DFT results

crystal; symmetry; method; cell volume (hexagonal axes) [Å³]; number of atoms in the cell
Co3SeSn2Te; No. 160; DFT-PBEsol; 355.4; 21